Calculated properties

Task: estimate the WC result for CoFe [R-3m, rhombohedral].
Answer: total magnetic moment per formula unit 4.13 μB

Q: What does r2SCAN give for CsBiSbF₇ [P1, triclinic]?
A: The total magnetization is 0.00 μB per formula unit.

Task: estimate the r2SCAN result for Ti₄VHTe₄ [I4/m, tetragonal].
Answer: net magnetisation per formula unit 0.00 Bohr magnetons

Q: What does r2SCAN give for Li2Ga3 [R-3m]?
A: The total spin moment is 0.00 μB/formula unit.

Q: What does r2SCAN+rVV10 give for NiCoFe₂Se₈ [P2₁/c, monoclinic]?
A: The total magnetization is 0.00 μB per formula unit.

Q: What does vdW-DF3-opt2 give for PbAc₂I₂ [R-3m, rhombohedral]?
A: The net magnetisation per formula unit is 0.00 Bohr magnetons.

Task: estimate the r2SCAN result for SrRu₂Te₅ [P2₁/c, monoclinic].
Answer: total magnetization 0.00 μB per formula unit

Task: estimate the r2SCAN+rVV10 result for BiSeI [Pnma].
Answer: total magnetization 0.00 μB per formula unit

Q: What does r2SCAN+U give for KLuCoO₃ [Cmcm, orthorhombic]?
A: The total magnetic moment is 0.00 μB per formula unit.

Task: estimate the LDA (VWN) result for Fe₃Ni₃Au₂ [P2/m, monoclinic] (remark: another spin order may be lower).
Answer: magnetic moment 9.63 μB per formula unit

Task: estimate the PBE result for BiFeO₃ [R3c, rhombohedral] (remark: not the ground state).
Answer: net moment 3.19 μB/formula unit

Q: What does MS-B86bl give for BaCrF₆ [R-3, rhombohedral] (remark: another spin order may be lower)?
A: The magnetic moment is 2.0 μB/formula unit.

Q: What does r2SCAN give for Nb₁₁WB₁₂ [Pm, monoclinic]?
A: The magnetic moment per formula unit is 0.00 μB.

Task: estimate the r2SCAN+U result for NaUSiO₅ [C2/c, monoclinic].
Answer: net magnetic moment 0.00 μB per formula unit

Q: What does r2SCAN give for MnRuH₃ [R-3c, rhombohedral]?
A: The magnetic moment is 0.00 μB per formula unit.

Q: What does r2SCAN+rVV10 give for KEu₂Cl₆ [P-31m, trigonal]?
A: The net moment is 13.00 μB/formula unit.

Task: estimate the r2SCAN result for stetindite (CeSiO₄).
Answer: net moment per formula unit 0.00 μB

Q: What does PBEsol+SOC give for RhNi₃ [I4/mmm, tetragonal]?
A: The total spin moment per formula unit is 2.62 μB.

Task: estimate the r2SCAN+rVV10 result for La2Te5 [Cmcm].
Answer: net moment 0.00 μB/formula unit

Q: What does PBE give for NaVO₂F₂ [P2₁, monoclinic]?
A: The total magnetic moment is 0.00 μB/formula unit.

Task: estimate the r2SCAN+U+rVV10 result for FeRhI6 [P-31m].
Answer: net magnetic moment 0.00 μB per formula unit

Task: estimate the PBEsol result for Ti₂FeSeS₂ [C2, monoclinic].
Answer: magnetic moment 0.00 μB/formula unit

Task: estimate the PBE result for UPtSi [Pnma].
Answer: magnetic moment 2.02 μB/formula unit

Task: estimate the r2SCAN result for ThCr2Si2-type BaRu2As2 [I4/mmm].
Answer: total magnetic moment per formula unit 0.00 μB